First-principles data

Formula & Space group & System & Functional & one-shot GW gap Eg to which the spectrum is adjusted [eV] \\
\hline
NaScGeS4 & Pnma, orthorhombic & gap: G0W0, wavelength: 589, thickness: 500 & G0W0 from r2SCAN & 3.12 \\